## ZnRb2GeS4 (Fddd)
r2SCAN+rVV10 shifted to the HSE06 gap results
refractive index at long wavelengths: 1.99
electronic permittivity: 3.98
refractive index at 589 nm: 2.06
birefringence at long wavelengths: 0.109
birefringence at 589 nm: 0.119
Abbe number: 23

## Fm-3m LiF(100) with a Pnma PtSi(011) overlayer
r2SCAN+rVV10 with HSE06 band edges results
remark: this method failed a lab check: a barrier's change between two metals on one substrate
electron barrier: 5.19 eV
hole barrier: 6.66 eV

## WZnAl2 (I-4m2), -1% biaxial strain in the (001) plane
DFT (PBEsol) results
lowest optical phonon at the zone centre (negative if imaginary): 135.3 cm⁻¹

## Ge(100)–SrVO3 interface
r2SCAN with HSE06 band edges results
remark: this method failed its lab check
electron barrier: 0.33 eV
hole barrier: 0.33 eV